Q: What does r²SCAN give for Cs₂C₂ (P6̄2m, No. 189)?
A: The volume is 31.9 Å^3/atom.

Q: What does r²SCAN+rVV10 shifted to the HSE06 gap give for CsEr3Se5 (Pnma) (remark: 4f levels left out)?
A: The theoretical onset–gap separation (E_onset − E_gap) is 0.62 eV, the direct-transition absorption onset at α = 10 × 10⁴ cm⁻¹ is 3.34 eV, the 589 nm absorption coefficient due to k-conserving transitions is 0.00 per μm and the ideal solar cell efficiency for a 0.5 μm thick absorber with direct absorption only is 5.2 %.

Q: What does r²SCAN give for Hf4Ni3P8 (P-4m2)?
A: The heat of formation is -0.96 eV/atom.

In the lab, Eu2Ti2O7 (Fd-3m) shows a density of 6510 kg/m³.
Task: estimate the r²SCAN result for pyrochlore Eu₂Ti₂O₇.
Answer: energy above hull (E_hull) 0.0 meV per atom, E_coh 6.40 eV/atom and crystallographic density D_x 6.40 g/cm^3

Q: What does GGA-PBEsol give for B6NP5 (Pmm2) (-1.5% biaxial strain in the (001) plane)?
A: The CBM effective mass is 0.39 m₀.

Q: What does r²SCAN+rVV10 give for Pd₃Cu₂Au₄Sn(010) surface (Cmmm, No. 65)?
A: The surface energy σ is 1.25 J/m².

Q: What does HSE give for H interstitial at the NiGe(101)/Ge(111) interface (1.79 × 10¹⁴ atoms per square centimeter) (remark: an idealized interface; the same calculation in r2SCAN failed its lab check)?
A: The n-type Schottky barrier Φ_Bn is 0.62 eV and the Schottky barrier height for holes is 0.13 eV.

Q: What does r²SCAN+rVV10 give for La₂Fe₂I(101̄3) surface (P6₃/mmc, No. 194) (LaFe termination above LaFe and I)?
A: The surface energy σ is 1.04 J/m².

Q: What does r²SCAN, for the best-conducting or the mean polarisation give for CaYHf₂N₄ (Imma, No. 74)?
A: The ħω_p of the lowest plasmon (most conductive polarisation or polarisation average) is 1.85 eV.

Task: estimate the r²SCAN result for Mg₂Au₃Zn₂ (Cmmm, No. 65).
Answer: heat of formation -0.38 eV/atom

Task: estimate the r²SCAN result for YZn₂Al₂ (P4/nmm, No. 129).
Answer: crystallographic density D_x 4.983 g/cm^3, mean nearest-neighbour (NN) spacing 2.610 Å, lattice constant a 4.125 Å, c lattice constant 10.72 Å and avg. distance from Al to its 4 NNs 2.522 Å

Task: estimate the HSE result for Na₅PaS₅ (C2/m, No. 12).
Answer: theoretical direct band gap 3.16 eV, theoretical band gap including spin-orbit coupling 2.91 eV and theoretical minimum direct band gap with spin-orbit coupling 2.94 eV

Q: What does r²SCAN give for D03 Fe₃Co (temperature: 300 K) (remark: metallic, and in good metals electrons carry most of the heat; the lattice part leaves out scattering by electrons, so may be too high)?
A: The κ_e at 300 K (Wiedemann–Franz, PBEsol) is 130 W/(m·K), the κ_L is 89 W/(m·K), the monoisotopic lattice thermal conductivity is 96 W/(m·K), the lattice contribution to the thermal conductivity with 100 nm grains is 54 W/(m·K), the lattice thermal diffusivity is 27 mm²/s, the constant-volume heat capacity is 3.25 MJ/(m³ K) and the heat-capacity-weighted anharmonic linewidth (% of frequency) is 0.20.

Q: What does HSE06+SOC give for electrons as charge carriers in Na₃P₃O₆N₃H₃·H₂O (C2, No. 5)?
A: The (PF/τ)_max (300 K) is 3.0 ×10¹⁰ W/(m K² s), the (PF/τ)_max (600 K) is 8.4 ×10¹⁰ W/(m K² s) and the (PF/τ)_max (900 K) is 15 ×10¹⁰ W/(m K² s).

Task: estimate the r²SCAN with HSE06 band edges result for Al on Zn's site in MgZn3Se4 (P-43m).
Answer: (+1/0) CTL above the VBM 2.61 eV and (+1/0) CTL below the CBM 0.03 eV

Q: What does r²SCAN+rVV10 give for C6H4CuN5 (P-1)?
A: The theoretical electronic band gap of a single layer is 1.91 eV.